First-principles data

Zn2(NH2)F3 [Cm] / PBEsol / theoretical density 3.54 g cm⁻³
Tl2CoPdCl6 [Fm-3m] / r2SCAN+U / theoretical density 5.44 g cm⁻³ / energy relative to the most stable decomposition products 55 meV/atom
Tl3U4O12 [P4/mmm] / r2SCAN / theoretical density 9.27 g cm⁻³ / energy relative to the most stable decomposition products 26 meV/atom / cohesive energy per atom 6.13 eV/atom / total DOS at the Fermi energy 0.71 per eV per atom
iron oxyfluoride [P-6m2] / r2SCAN+U / theoretical density 4.08 g cm⁻³ [expt.: FeOF (rutile, P42/mnm): density = 4.58 g/cm³ (X-ray density, X-ray cell)]
Ge3SiO8 [P21/c] / r2SCAN / theoretical density 5.81 g cm⁻³ / energy relative to the most stable decomposition products 48 meV/atom / cohesive energy per atom 5.32 eV/atom
KNi2Sb2 [I4/mmm] / r2SCAN / theoretical density 5.63 g cm⁻³ / energy relative to the most stable decomposition products 71 meV/atom / cohesive energy per atom 3.31 eV/atom / total DOS at the Fermi energy 0.60 per eV per atom
K2MnS6 [R-3] / r2SCAN / theoretical density 2.73 g cm⁻³ / energy relative to the most stable decomposition products 36 meV/atom / cohesive energy per atom 3.30 eV/atom
Ni2Au7Ga3 [P4/mmm] / r2SCAN / theoretical density 15.26 g cm⁻³ / energy relative to the most stable decomposition products 57 meV/atom / cohesive energy per atom 3.60 eV/atom / total DOS at the Fermi energy 0.31 per eV per atom
Li3Ba4Ge3As2 [Pmm2] / PBEsol / theoretical density 4.88 g cm⁻³ / total DOS at the Fermi energy 0.29 per eV per atom
SrCdSn [P-62m] / PBE / theoretical density 5.91 g cm⁻³ / energy relative to the most stable decomposition products 23 meV/atom / cohesive energy per atom 2.36 eV/atom / total DOS at the Fermi energy 0.21 per eV per atom
Gd6NiSb2 [P-62m] / PBE / theoretical density 8.26 g cm⁻³ / energy relative to the most stable decomposition products 5 meV/atom / cohesive energy per atom 4.25 eV/atom / total DOS at the Fermi energy 0.95 per eV per atom
Sc3Ta2N4 [P-3m1] / r2SCAN / theoretical density 8.57 g cm⁻³ / energy relative to the most stable decomposition products -15 meV/atom / total DOS at the Fermi energy 0.13 per eV per atom
half-Heusler TaPtGa / PBE / theoretical density 13.30 g cm⁻³ / energy relative to the most stable decomposition products -41 meV/atom / cohesive energy per atom 6.01 eV/atom
RbK4AlO4 [Pmmn] / r2SCAN / theoretical density 2.85 g cm⁻³ / cohesive energy per atom 3.73 eV/atom
AgCl9 [P1] / PBE / theoretical density 2.11 g cm⁻³ / energy relative to the most stable decomposition products -19 meV/atom / cohesive energy per atom 1.67 eV/atom
BaBr2·2H2O [C2/c] / r2SCAN / theoretical density 3.83 g cm⁻³ / energy relative to the most stable decomposition products -22 meV/atom / cohesive energy per atom 3.76 eV/atom [expt.: density = 3.7 g/cm³ (298 K)]